Simulation summary

- Li4CdIn3 (No. 115), start: PBEsol: G0W0@PBEsol electron lifetime at 2 eV (G0W0 on PBEsol) 17.2 fs, electron IMFP at 2 eV from PBEsol-based G0W0 12.2 nm, τh at 2 eV (G₀W₀, PBEsol starting point) 7.2 fs, hole λ_inel (2 eV, G₀W₀ on PBEsol) 4.9 nm, electron IMFP at 5 eV from PBEsol-based G0W0 2.1 nm
- lithium cesium molybdate (CsLiMoO4) (No. 216): G0W0@r²SCAN (with r²SCAN's spin-orbit coupling added) calculated minimum direct band gap (G0W0+SOC) 7.14 eV, calculated energy difference between the lowest direct and fundamental quasiparticle gaps (G₀W₀ including spin–orbit coupling) 0.00 eV
- YMgZnIn (No. 216): r²SCAN elastic stiffness constant C11 90.8 GPa, elastic stiffness constant C12 43.7 GPa, elastic stiffness constant C44 36.9 GPa
- Ta5GaAlSn (Fmmm), 119Sn Mössbauer spectrum: r²SCAN isomeric shift of Sn referred to CaSnO3 or SnO2 1.46 mm/s, Mössbauer quadrupole splitting of tin -0.84 mm/s, electric field gradient Vzz at Sn 9.80 ×10²¹ V/m², EFG asymmetry parameter η at the Sn site 0.44
- Th2HfZr3Se6S6 (No. 1): HSE calculated band gap 2.02 eV
- NaNbTe2 (10-1) (No. 11): r²SCAN+rVV10 work function φ 4.26 eV
- glassy Sc2O3, N at the O position, site-averaged: HSE (remark: this method failed its lab check; a learned potential made the glass) effective on-site correlation energy U at charge 0 -0.34 eV
- Ba2InTaO6 (Fm-3m), electrons: r²SCAN+SOC absolute Seebeck coefficient S(T = 600 K) at doping level N = 1e+18 cm⁻³ -843 uV/K, absolute Seebeck coefficient S(T = 600 K) at doping level N = 1e+19 cm⁻³ -644 uV/K, absolute Seebeck coefficient S(T = 600 K) at doping level N = 1e+20 cm⁻³ -446 uV/K, absolute Seebeck coefficient S(T = 600 K) at doping level N = 1e+21 cm⁻³ -248 uV/K
- Ba21Al40 (No. 157): r²SCAN absorption cross section per unit volume of a small sphere in water from 400 to 700 nm 14 μm²/μm³, absorption cross section per unit volume of a small sphere in water from 700 to 1350 nm 5.0 μm²/μm³
- BaS3 (Aea2): r²SCAN+rVV10 effective electron mass in the b direction 0.68 mₑ, c-axis electron effective mass 0.85 mₑ, electron effective mass along the a axis 7.8 mₑ
- Pm-3m CoGa(111) on P63/mmc NiSb(10-10), fit 4: r²SCAN+rVV10 work of separation 2.26 J m⁻², closest atomic contact across the interface 2.31 angstrom, ΔΦ (CoGa relative to NiSb) -0.254 eV
- La5Mg (P-62m): r²SCAN La 5d projected DOS at the Fermi level (states/eV per La atom) 1.34, La 4f projected DOS at the Fermi level (states/eV per La atom) 0.14
- Sm2OSeF2 (No. 176), at 300 kelvin: r²SCAN v_median of heat carriers along the axis of largest κ 1.6 km s⁻¹, median lifetime of phonons carrying heat along the best-conducting direction 8.6 ps
- I4/mcm Ta5Si3(110) on R-3m RbPrSe2(10-11): r²SCAN+rVV10 closest atomic contact across the interface 2.65 angstrom, interfacial dipole 1.72 eV
- SnH6C2OSF2 (No. 2): r²SCAN+rVV10 electric field gradient Vzz at Sn -26.7 ×10²¹ V/m², EFG asymmetry parameter η at the Sn site 0.07, electric field gradient Vzz at O 16.9 ×10²¹ V/m², EFG asymmetry parameter η at the O site 0.19, magnitude of the O quadrupole coupling constant 10.5 MHz, frequency of the uppermost O NQR line 3.11 MHz
- In3SiO6 (No. 148): r²SCAN E_f -1.92 eV atom⁻¹
- YMgScS4 (No. 74), electron transport: r²SCAN+SOC (S²σ/τ)_max at T = 300 K subject to abs(S) ≥ 100 μV/K 2.9 ×10¹⁰ W/(m K² s), (S²σ/τ)_max at T = 600 K subject to abs(S) ≥ 100 μV/K 22 ×10¹⁰ W/(m K² s)
- Hf7SiO16 (P-1): r²SCAN electron effective mass at 24° from [110] 2.8 mₑ, electron effective mass at 10° from [1−1−1] 5.4 mₑ, electron effective mass at 9° from [101] 7.4 mₑ
- CrVO4-type indium(III) phosphate, at 300 kelvin: r²SCAN lattice thermal conductivity along the a axis within a single 100 nm grain 8.3 W/mK, lattice thermal conductivity κL of an individual 100 nm crystallite along the b axis 3.9 W/mK, c-axis κph within one 100 nm crystallite 5.8 W/mK
- La4O4(PO4)Cl (No. 31): r²SCAN electric field gradient Vzz at P 0.85 ×10²¹ V/m², EFG asymmetry parameter η at the P site 0.30, electric field gradient Vzz at Cl -5.18 ×10²¹ V/m², EFG asymmetry parameter η at the Cl site 0.42, magnitude of the Cl quadrupole coupling constant 10.2 MHz, frequency of the uppermost Cl NQR line 5.26 MHz
- Zr3TiO8 (001) (No. 121), terminated by 2 O, with ZrTi beneath, from the bulk band edges: r²SCAN surface electron affinity χ 4.06 eV
- Sr2AgNpO6 (No. 12): r²SCAN separation of the two highest valence bands in the VBM spin channel 0.38 eV
- Ca2Au4InGa3 (No. 115): r²SCAN gold 5d occupation number per atom 9.6, EF-referenced center of mass of the occupied Au 5d partial DOS -5.13 eV, indium 5s occupation number per atom 1.3, EF-referenced center of mass of the occupied In 5s partial DOS -5.83 eV, indium 5p occupation number per atom 2.4, EF-referenced center of mass of the occupied In 5p partial DOS -3.35 eV
- CdIrZn2 (No. 119): GGA-PBEsol frequency of the lowest Γ-point optical mode (negative values denote imaginary frequencies) 88.24 cm^-1